Calculated properties

Q: What does r²SCAN give for LaPd4Si (Cmmm, no. 65)?
A: The calculated VBM–CBM gap is 0.00 eV.

Task: estimate the HSE06 result for Ag3BiS3 (R3c, no. 161).
Answer: calculated VBM–CBM gap 1.61 eV

Task: estimate the HSE06 result for Ni2SnSb (P-6m2, no. 187) ((11-20) in-plane biaxial strain of +2.25%).
Answer: calculated VBM–CBM gap 0.00 eV

Q: What does HSE06 give for Ba3Ac2PuN6 (C2/m, no. 12)?
A: The calculated VBM–CBM gap is 1.00 eV.

Task: estimate the HSE06 result for Pt5Cu (P-6m2, no. 187).
Answer: calculated VBM–CBM gap 0.00 eV

Q: What does HSE06 give for C3H2O4 (P41212, no. 92)?
A: The calculated VBM–CBM gap is 5.43 eV.

Task: estimate the HSE06 result for KCdFeCl5 (C2/c, no. 15).
Answer: calculated VBM–CBM gap 3.57 eV

Task: estimate the HSE06 result for K3BiAs6Se12 (P-3, no. 147) (+2% [1-100] uniaxial strain, lateral dimensions fixed).
Answer: calculated VBM–CBM gap 2.10 eV

Q: What does HSE06 give for C10H24Mn2O14 (P-1)?
A: The calculated VBM–CBM gap is 5.20 eV.

Task: estimate the v2-sregTM result for a (0001) film of Mg4IrCu2 (thickness t ≈ 14 Å (ordered-cell indices), Cd substitution at the outermost Mg sites).
Answer: calculated VBM–CBM gap 0.00 eV

Q: What does r2SCANh give for potassium tellurite (P-3, no. 147)?
A: The calculated VBM–CBM gap is 4.67 eV.

Task: estimate the GW (G0W0 from r2SCAN) result for K8Sr2W4ReO20(AsO4) (P1, no. 1) (start: r²SCAN).
Answer: calculated VBM–CBM gap 5.79 eV